Calculated properties

According to DFT-r2SCAN, MgBe2F6 [C2/c] has an effective mass of holes in the c direction of 4.9 mₑ.

According to r2SCAN+rVV10, TlBr2 [I41/a] has an effective mass of holes in the a–b plane of 4.0 mₑ and an effective mass of holes in the c direction of 3.1 mₑ.

At the DFT-r2SCAN level, Mg₃N₂ (trimagnesium dinitride) [No. 167] shows an effective mass of holes in the a–b plane of 4.8 mₑ and an effective mass of holes in the c direction of 0.35 mₑ.

At the r2SCAN+rVV10 level, C₁₄H₁₆N₂S₄ [No. 15] shows a hole effective mass along [010] of 2.9 mₑ and an effective mass of holes in the c direction of 5.3 mₑ.

At the r2SCAN+rVV10 level, SbSeBr (antimony selenide bromide) [No. 62] shows an effective mass of holes in the c direction of 0.65 mₑ, a hole effective mass along [010] of 0.86 mₑ and a hole effective mass along a of 1.3 mₑ.

At the DFT-r2SCAN level, PmS₃Tb [No. 62] shows a hole effective mass along a of 0.74 mₑ, an effective mass of holes in the c direction of 1.0 mₑ and a hole effective mass along [010] of 1.0 mₑ.

According to r2SCAN+rVV10, RbCmTe₄ [No. 125] has an effective mass of holes in the a–b plane of 0.37 mₑ.

At the r2SCAN+U level, Fe₄O₁₁Sr₄ [No. 65] shows a hole effective mass along a of 0.63 mₑ, an effective mass of holes in the c direction of 0.96 mₑ and a hole effective mass along [010] of 1.2 mₑ.

At the DFT-r2SCAN level, CsAlH₄ (cesium tetrahydroaluminate) [No. 62] shows a hole effective mass along [010] of 3.5 mₑ, an effective mass of holes in the c direction of 6.5 mₑ and a hole effective mass along a of 8.1 mₑ.

At the DFT-r2SCAN level, CaIrO₆Sr₃ [No. 167] shows an effective mass of holes in the a–b plane of 3.0 mₑ and an effective mass of holes in the c direction of 2.2 mₑ.

At the r2SCAN+rVV10 level, Ba2TbInS5 [Cmc21] shows a hole effective mass along [010] of 0.61 mₑ, an effective mass of holes in the c direction of 3.1 mₑ and a hole effective mass along a of 3.2 mₑ.

At the DFT-r2SCAN level, PbHg2O4 [C2/m] shows a m*_h (20° off [10−1]) of 1.1 mₑ, a hole effective mass along [010] of 2.0 mₑ and a m*_h (26° off [101]) of 4.0 mₑ.